Calculated properties

compound & symmetry & theory & result \\
\hline
Mg2CdWTe6 & Imm2 & PBEsol & unit cell volume (20 atoms) 729.1 Å³ \\
vanadium diselenide & P4$_2$/mnm & LDA & volume of the unit cell (6 atoms) 118.3 Å³ \\
tantalum hemicarbide & P$\bar{3}$1m & PBE & volume of the conventional unit cell 125.6 Å³; number of atoms in the cell 9 \\
WSTe & R3m & PBE+D3(BJ) & unit cell volume (hexagonal axes, 9 atoms) 179.1 Å³ \\
bixbyite-type alumina & - & OFR2 & unit cell volume (80 atoms) 705.3 Å³; volume per atom 8.816 Å³ \\
ordered Sn$_{0.25}$Si$_{0.25}$Ge$_{0.5}$ & R3m & PBEsol & unit cell volume (hexagonal axes) 298.0 Å³; number of atoms in the cell 12 \\
Mg$_3$S$_4$Zn & Fmm2 & PBEsol & unit cell volume 693.8 Å³; number of formula units Z 4 \\
lithium hexafluorostannate & P321 & r2SCAN & cell volume V (Z = 3) 304.6 Å³ \\
Ag$_2$InSb$_2$Sn & R3m & PET-OMat-S (machine-learned potential) & cell volume V (hexagonal axes) 476.3 Å³; number of formula units Z 3 \\
Cr$_2$O$_4$Rb & C2/m & PBE & unit-cell volume (14 atoms) 199.6 Å³; volume per atom 14.26 Å³ \\
O$_{12}$P$_3$RbSn$_4$ & F$\bar{4}$3c & MACE-MPA-0 (machine-learned potential) & volume of the unit cell (Z = 8) 3087 Å³ \\
Cu$_2$Ga$_2$YZr & P$\bar{6}$m2 & r2SCAN & unit cell volume 107.3 Å³; number of atoms in the cell 6; volume per atom 17.88 Å³ \\
CaCoLa$_2$Ni & Pm & r2SCAN & cell volume V (5 atoms) 132.3 Å³ \\
SeTe$_3$Zn$_4$ & Pm$\bar{3}$m & SevenNet-0 (machine-learned potential) & conventional cell volume 182.4 Å³; number of formula units Z 1 \\
CoNiP$_2$Sc & I$\bar{4}$m2 & r2SCAN & conventional cell volume (Z = 2) 127.8 Å³ \\
AlBIn$_6$N$_2$P$_6$ & Imm2 & PET-OMAD-S+D3(BJ) (machine-learned potential) & cell volume 628.2 Å³; number of atoms in the cell 32 \\
C$_6$H$_6$BIO$_2$ & P$\bar{1}$ & r2SCAN+rVV10 & unit cell volume 370.2 Å³; number of atoms in the cell 32; volume per atom 11.57 Å³ \\
CuAgAu2 & Pmm2 & r2SCAN & cell volume 64.36 Å³; number of formula units Z 1; volume per atom 16.09 Å³ \\
AgCLa & C2/m & r2SCAN+rVV10 & volume of the unit cell 265.9 Å³; number of atoms in the cell 12 \\
Cd$_3$Nb$_2$P$_4$ & P$\bar{4}$3m & r2SCAN & conventional cell volume 199.0 Å³; number of atoms in the cell 9 \\
Ga$_5$Ni$_9$Y$_4$ & R$\bar{3}$m & PBE & unit cell volume (hexagonal axes, 54 atoms) 828.9 Å³ \\
Mo$_2$SSe$_9$Sn$_3$ & P3m1 & r2SCAN+rVV10 & volume of the conventional unit cell (15 atoms) 354.7 Å³ \\
As$_2$Cu$_2$Th & P$\bar{3}$m1 & r2SCAN & cell volume (Z = 1) 99.11 Å³; volume per atom 19.82 Å³ \\
AgMgNaS$_4$Sn & I$\bar{4}$ & PBEsol & volume of the unit cell 390.9 Å³; number of formula units Z 2 \\